* tetragonal GdIn [P4/mmm, tetragonal]: r2SCAN meta-GGA shear elastic modulus 23 GPa, Young's modulus of elasticity 60 GPa
* orthorhombic Cs₅Cl₃Br₂ [Cmmm, orthorhombic], uniaxial [010] strain of +2%, laterally clamped: DFT (PBEsol) m_e* 0.32 mₑ